DFT results

hexagonal NbMoN2 (P-6m2) by r²SCAN => conventional cell volume 83.80 Å³, number of atoms in the cell 8
orthorhombic MoPd3 (Pmmn) by HSE => cell volume V (Z = 2) 117.2 Å³
tetragonal lead tetrafluorostannate by r2SCAN+rVV10 => volume of the conventional unit cell 187.4 Å³, number of formula units Z 2, volume per atom 15.62 Å³
monoclinic Ta2PdS6 (C2/m) by optB86b-vdW => cell volume 348.5 Å³, number of atoms in the cell 18
tetragonal PdNi2 (I4/mmm) by MACE-MPA-0 (machine-learned potential) => unit cell volume (Z = 2) 75.13 Å³
hexagonal NiMoP2 (P63/mmc) by LDA => unit cell volume 103.5 Å³, number of atoms in the cell 8
orthorhombic Ti3MoIr (Cmcm) by r²SCAN => conventional cell volume (20 atoms) 312.0 Å³
tetragonal lanthanum copper oxysulfide (P4/nmm) by GGA-PBEsol => cell volume 129.8 Å³, number of formula units Z 2
orthorhombic BaFeSn (Pmma) by r²SCAN => cell volume 722.9 Å³, number of atoms in the cell 24
tetragonal GaAl4Sb5 (I-4) by GGA-PBEsol => conventional cell volume (20 atoms) 581.1 Å³, volume per atom 29.05 Å³
orthorhombic B3PO3 (Amm2) by r²SCAN => unit cell volume (Z = 2) 164.9 Å³, volume per atom 11.78 Å³
Ga3Al3N5P (P3m1) by PET-MAD-S 1.6 (machine-learned potential) => cell volume V 145.2 Å³, number of formula units Z 1, volume per atom 12.10 Å³
orthorhombic SrAg3F6 (Cmmm) by r²SCAN => volume of the unit cell 337.0 Å³, number of atoms in the cell 20, volume per atom 16.85 Å³
Al2PSb (Pmc21) by r²SCAN => cell volume 197.1 Å³, number of formula units Z 2, volume per atom 24.63 Å³
rhombohedral CaSnPBr (R3m) by r2SCAN+rVV10 => conventional cell volume (hexagonal axes, Z = 3) 339.8 Å³
orthorhombic LaRuB4 (Pbam) by r²SCAN => volume of the unit cell (24 atoms) 267.4 Å³
hexagonal ScTaB4 (P6/mmm) by r²SCAN => unit cell volume 56.64 Å³, number of atoms in the cell 6
rhombohedral VTc6C (R-3) by r²SCAN => unit cell volume (hexagonal axes) 316.1 Å³, number of formula units Z 3, volume per atom 13.17 Å³
tetragonal Ni2Mo2Si3Ge (P4mm) by optPBE-vdW => cell volume V 107.9 Å³, number of atoms in the cell 8
tetragonal Fe2Ni9Ge (P4/mmm) by MACE-MPA-0 (machine-learned potential) => unit cell volume (12 atoms) 135.0 Å³, volume per atom 11.25 Å³
NiSnF6 (R-3) by r²SCAN => unit-cell volume (hexagonal axes) 308.9 Å³, number of atoms in the cell 24
orthorhombic In2NP (Pmn21) by GGA-PBEsol => volume of the conventional unit cell (8 atoms) 158.6 Å³
B2 ScPt (Pm-3m) by CHGNet 0.3.0 (machine-learned potential) => conventional cell volume 36.10 Å³, number of atoms in the cell 2
Mg2Sn5 (P4/mbm) by GGA-PBEsol => cell volume V (14 atoms) 349.7 Å³, volume per atom 24.98 Å³